{"formula": "δ-vanadium nitride", "xc": "WC", "unit cell volume [Å³]": 68.56, "number of atoms in the cell": 8, "volume per atom [Å³]": 8.569}
{"formula": "Sr4PBiO", "sg": "I4mm", "xc": "DFT (PBEsol)", "unit cell volume (14 atoms) [Å³]": 399.6, "volume per atom [Å³]": 28.54}
{"formula": "AgAuSe", "sg": "Fddd", "xc": "PBE+D3(BJ)", "unit cell volume (48 atoms) [Å³]": 1074, "volume per atom [Å³]": 22.37}
{"formula": "MnFeCo6", "sg": "Amm2", "xc": "DFT (r2SCAN)", "unit cell volume (16 atoms) [Å³]": 181.8}
{"formula": "EuIrGe₃", "sg": "I4mm", "xc": "BEEF-vdW", "unit cell volume [Å³]": 205.0, "number of formula units Z": 2}
{"formula": "CaIn2S4", "sg": "Cccm", "xc": "SCAN", "unit cell volume (28 atoms) [Å³]": 690.2, "volume per atom [Å³]": 24.65}
{"formula": "Mo₈Rh₄Al₃Ni", "sg": "I4/mmm", "xc": "PET-OMat-S (machine-learned potential)", "unit cell volume [Å³]": 472.2, "number of atoms in the cell": 32}
{"formula": "BaSrCu2Sn4", "sg": "Amm2", "xc": "DFT (r2SCAN)", "unit cell volume [Å³]": 422.9, "number of atoms in the cell": 16}